Calculated properties

Q: What does r²SCAN give for Ca2IrPt3Sn4 (#115)?
A: The unit cell volume is 217.5 Å³ and the number of atoms in the cell is 10.

Task: estimate the BEEF-vdW result for MgZn2AsClI2 (#6).
Answer: unit cell volume (Z = 1) 230.1 Å³

Task: estimate the vdW-DF2 result for CsTmZnTe3 (Cmcm).
Answer: unit cell volume (24 atoms) 938.6 Å³

Q: What does GFN1-xTB (tight binding) give for AlGaAs2 (#31)?
A: The unit cell volume is 182.4 Å³ and the number of formula units Z is 2.

Task: estimate the r²SCAN+rVV10 result for GaAlSb2 (I-42d).
Answer: unit cell volume 461.4 Å³, number of formula units Z 4 and volume per atom 28.84 Å³

Task: estimate the PBEsol result for Sn3Si (#122).
Answer: unit cell volume 384.6 Å³ and number of formula units Z 4

Q: What does r²SCAN give for TaAsO (#14)?
A: The unit cell volume is 185.5 Å³, the number of formula units Z is 4 and the volume per atom is 15.46 Å³.

Task: estimate the PET-OMAD-S (machine-learned potential) result for Ir2CuAl (#123).
Answer: unit cell volume 51.88 Å³ and number of atoms in the cell 4

Task: estimate the PET-MAD-S 1.6 (machine-learned potential) result for RuSi2 (#225).
Answer: unit cell volume (12 atoms) 178.1 Å³ and volume per atom 14.84 Å³

Task: estimate the MACE-MPA-0 (machine-learned potential) result for spinel Lu2CdS4.
Answer: unit cell volume (Z = 8) 1382 Å³ and volume per atom 24.68 Å³

Q: What does r²SCAN+rVV10 give for Mg2Si3Te4S4 (#121)?
A: The unit cell volume is 842.4 Å³, the number of atoms in the cell is 26 and the volume per atom is 32.40 Å³.

Q: What does r²SCAN give for WMoRuPt (Pmmm)?
A: The unit cell volume is 59.47 Å³ and the number of formula units Z is 1.

Q: What does r²SCAN+rVV10 give for tetragonal potassium azide?
A: The unit cell volume is 252.5 Å³, the number of atoms in the cell is 16 and the volume per atom is 15.78 Å³.

Task: estimate the SG4 result for BaLuCuSe3 (#63).
Answer: unit cell volume 577.2 Å³ and number of atoms in the cell 24

Task: estimate the PBEsol result for YScSb2O8 (I-4m2).
Answer: unit cell volume 329.3 Å³, number of formula units Z 2 and volume per atom 13.72 Å³

Task: estimate the rev-vdW-DF2 result for VTiNbS6 (#8).
Answer: unit cell volume (Z = 2) 330.5 Å³

Task: estimate the MACE-MPA-0 (machine-learned potential) result for PuMn2 (Fd-3m).
Answer: unit cell volume 392.4 Å³ and number of formula units Z 8

Task: estimate the r²SCAN result for La2GaTe (#63).
Answer: unit cell volume 505.4 Å³ and number of formula units Z 4

Q: What does r²SCAN+SOC give for HfCd (#129)?
A: The unit cell volume is 85.14 Å³, the number of formula units Z is 2 and the volume per atom is 21.28 Å³.

Task: estimate the r²SCAN result for Nb16Co16GaGe15 (#217).
Answer: unit cell volume 1459 Å³ and number of formula units Z 2

Q: What does r²SCAN give for Fe5CoP2 (C2)?
A: The unit cell volume is 361.0 Å³, the number of formula units Z is 4 and the volume per atom is 11.28 Å³.

Q: What does PBEsol give for RuRh3Al8 (#71) (remark: doubtful: it relaxed to a cell whose proportions differ from the given one's by over 8%)?
A: The unit cell volume is 333.1 Å³, the number of atoms in the cell is 24 and the volume per atom is 13.88 Å³.

Task: estimate the PBE result for Al4As3PO16 (#82).
Answer: unit cell volume 803.1 Å³, number of atoms in the cell 48 and volume per atom 16.73 Å³

Q: What does r²SCAN give for TlSm2F7 (#65)?
A: The unit cell volume (Z = 2) is 370.2 Å³ and the volume per atom is 18.51 Å³.

Task: estimate the PBEsol result for CdCuBi4S8 (C2/m).
Answer: unit cell volume (Z = 2) 640.9 Å³

Task: estimate the HSE06 result for ordered Hf0.5Zr0.5O2 (#88).
Answer: unit cell volume (24 atoms) 264.4 Å³

Q: What does PET-OMat-S (machine-learned potential) give for Heusler VNi2Sn (#225) (remark: not the ground state)?
A: The unit cell volume is 220.4 Å³ and the number of atoms in the cell is 16.

Q: What does AM05 give for Sn5Si3 (Cm)?
A: The unit cell volume is 461.6 Å³ and the number of formula units Z is 2.

Task: estimate the PET-MAD-S 1.6+D3(BJ) (machine-learned potential) result for ZnN2O6 (Pa-3).
Answer: unit cell volume (36 atoms) 411.7 Å³

Task: estimate the BEEF-vdW result for NbSnPtSe6 (#146).
Answer: unit cell volume (hexagonal axes) 740.6 Å³ and number of formula units Z 3

Task: estimate the LDA result for TaWC2 (#166).
Answer: unit cell volume (hexagonal axes, Z = 3) 124.4 Å³

Q: What does r²SCAN give for CaFeGe2O6 (#15)?
A: The unit cell volume (40 atoms) is 482.7 Å³.